{"compound": "K2NiF4-type Ba2RuO4", "space_group": "I4/mmm", "system": "(101) surface, ending in O over Ba", "method": "DFT (r2SCAN)", "work function [eV]": 3.2}